Calculated properties

We ran r2SCAN on SrNiPdGa (space group R3m) and found that its resistivity–mean free path product along the worst axis is 52.7 ×10⁻¹⁶ Ω m².
When Ru12Zn2P7 (space group No. 174) is calculated with r2SCAN, the resistivity–mean free path product along the worst axis is 197 ×10⁻¹⁶ Ω m² and the spin polarization of the current is -49 %.